Calculated properties

[r2SCAN] ScMgIr (space group I4mm): V/N = 18.4 A^3/atom
[r2SCAN] Hf2Rh3Sn intermetallic (space group P-3m1): Hf 5d partial density of states at the Fermi level per eV per Hf atom = 0.41, Rh 4d partial density of states at the Fermi level per eV per Rh atom = 0.61, Sn 5s partial density of states at the Fermi level per eV per Sn atom = 0.030, Sn 5p partial density of states at the Fermi level per eV per Sn atom = 0.42
[HSE06] Al31BN32 (space group P-43m): calculated E_gap = 4.52 eV
[HSE12s] lutetium scandium rhodium oxide Lu4Sc2RhO12 (space group P1): calculated E_gap = 1.27 eV
[r²SCAN+rVV10 shifted to the HSE06 gap] Na2Ga2Te3Se (space group C2): n (λ = 589 nm, E at 11° to a) = 2.68, refractive index for 589 nm light polarised parallel to the b-axis = 2.75, refractive index at 23° from [001] at a wavelength of 589 nm = 2.79
[r²SCAN+rVV10] C22H22Cl2S2 (space group P-1): elastic stiffness constant C44 = 8.9 GPa, elastic stiffness constant C55 = 4.1 GPa, elastic stiffness constant C66 = 9.4 GPa, elastic stiffness constant C14 = -3.9 GPa, elastic stiffness constant C15 = 1.5 GPa, elastic stiffness constant C16 = -4.5 GPa
[r2SCAN] V5MoFe4 intermetallic (space group P4/mmm): relative change in magnetic moment per unit volumetric strain, (dM/M)/(dV/V) = 2.58, bulk modulus = 136 GPa
[r2SCAN] vanadium molybdenum silicide VMo4Si3 (space group I4/mcm): interband contribution to ε2 at 0.5 eV = 103, interband contribution to ε2 at 0.75 eV = 83, interband contribution to ε2 at 1 eV = 50, interband contribution to ε2 at 1.25 eV = 44, interband contribution to ε2 at 1.5 eV = 35, interband contribution to ε2 at 2 eV = 24
[r²SCAN+SOC] hafnium tantalum palladium antimonide HfTa3Pd2Sb6 (space group Fmm2): DOS within ~0.4 eV of EF = 0.551 states/eV per atom, Ta2PdSb3–Hf2PdSb3 mixing energy (P-4m2 endmembers as reference) = 7.117 meV per atom
[r2SCAN] Ti5WRe6 intermetallic (space group Immm): enthalpy of formation = -0.45 eV/atom
[r²SCAN+rVV10] Ag2CuAuO4 (space group Immm) (remark: elastically unstable): elastic stiffness constant C44 = -14.3 GPa, elastic stiffness constant C55 = 10.4 GPa, elastic stiffness constant C66 = -4.3 GPa
[r²SCAN+rVV10] yttrium indium tin chloride YInSn2Cl8 (space group P-1): electric field gradient Vzz at Sn = -14.1 ×10²¹ V/m², EFG asymmetry parameter η at the Sn site = 0.19
[r²SCAN+rVV10] potassium manganese chromium telluride K2MnCr2Te6 (space group C2/m): absolute value of the spin moment μS at the Mn site (SOC included) = 3.70 Bohr magnetons, absolute value of the spin moment μS at the Cr site (SOC included) = 3.16 Bohr magnetons, absolute value of the spin moment μS at the Te site (SOC included) = 0.15 Bohr magnetons, total spin magnetization with SOC = 9.12 μB per formula unit
[r2SCAN] Tb2FeCo3 intermetallic (space group R-3m), (10-17)-oriented surface: work function = 3.12 eV
[r2SCAN] CaHfTiIr2 intermetallic (space group I-4m2): Hf 5d orbital occupancy per atom = 3.1, band center ε_5d − EF of occupied Hf states = -2.72 eV, Ti 3d orbital occupancy per atom = 2.8, band center ε_3d − EF of occupied Ti states = -2.18 eV, Ir 5d orbital occupancy per atom = 8.1, band center ε_5d − EF of occupied Ir states = -3.16 eV
[r2SCAN] In3SiF7 (space group Cm): refractive index for light polarized at θ = 42° from z and φ = 0° from x = 1.870, refractive index for polarisation parallel to the b-axis = 1.989, refractive index for light polarized at θ = 48° from z and φ = 180° from x = 2.030